compound, symmetry, theory, result
Ag1 In1 O1, "Cmme, orthorhombic", MACE-MPA-0 (machine-learned potential), volume of the conventional unit cell 243.8 Å³; number of atoms in the cell 12
Sc3 Ti1, "Pmm2, orthorhombic", r2SCAN meta-GGA, volume of the conventional unit cell (4 atoms) 92.28 Å³
Ba2CuTe3, P-6, SevenNet-l3i5 (machine-learned potential), volume of the conventional unit cell (6 atoms) 289.7 Å³; volume per atom 48.29 Å³
Pb2SnTiS6, Amm2, DFT (PBEsol), volume of the conventional unit cell 544.3 Å³; number of atoms in the cell 20
Al3 In2 La3 Mg1 Y3, "Imm2, orthorhombic", PET-OMat-S (machine-learned potential), volume of the conventional unit cell 651.4 Å³; number of formula units Z 2
Co1 Pd1 Si2, "Pmc21, orthorhombic", MACE-MPA-0 (machine-learned potential), volume of the conventional unit cell (8 atoms) 105.0 Å³
Ba1 N2 Zr1, "P4/nmm, tetragonal", r2SCAN meta-GGA, volume of the conventional unit cell (Z = 2) 146.1 Å³
MgCoSn, P4/nmm, DFT (PBEsol), volume of the conventional unit cell (6 atoms) 106.4 Å³